[EAM (force field)] hcp Cu: unit-cell volume (2 atoms) = 23.56 Å³
[HSEsol] Cs16Cu16TeSe15 (Fmm2, #42): unit cell volume (192 atoms) = 6829 Å³
[r2SCAN+D4] Cd(OH)Cl (P63mc): unit-cell volume = 118.7 Å³, number of formula units Z = 2, volume per atom = 14.84 Å³
[DFT-PBE] ordered IrSi0.25Ge0.75 (Cm, #8): unit cell volume (16 atoms) = 261.6 Å³
[DFT (r2SCAN)] Y-Ni-Pd compound Y2Ni2Pd (Immm, #71): volume of the unit cell (Z = 2) = 183.7 Å³
[DFT-PBEsol] TaZrCN (R3m, #160): volume of the unit cell (hexagonal axes, 12 atoms) = 137.4 Å³
[DFT (r2SCAN)] Nb-W compound NbW4 (C2/m, #12): volume of the conventional unit cell (Z = 2) = 162.4 Å³
[revPBE] Na2In2SiS6 (Cc, #9): conventional cell volume (44 atoms) = 1209 Å³
[EAM (force field)] Pt-Cu compound PtCu2 (P21/m, #11): unit cell volume (6 atoms) = 73.09 Å³, volume per atom = 12.18 Å³
[r2SCAN+rVV10] YBiTe3 (yttrium bismuth telluride) (R-3m, #166): conventional cell volume (hexagonal axes) = 1049 Å³, number of formula units Z = 6
[r2SCAN+U] MnSeO3 (Pnma, #62): volume of the unit cell (Z = 4) = 248.4 Å³
[DFT (r2SCAN)] GdAl7Nb8O32 (gadolinium aluminum niobium oxide) (Pm, #6): volume of the unit cell (48 atoms) = 585.1 Å³, volume per atom = 12.19 Å³